Simulation summary

| compound | symmetry | theory | remark | formation energy referenced to the Cm phases of BeZnTe2 and CdZnTe2 [meV atom⁻¹] |
|---|---|---|---|---|
| BeCdTe4Zn2 | Cm, monoclinic | mBEEF | doubtful: it includes the strain energy of another functional's geometry | 26.23 |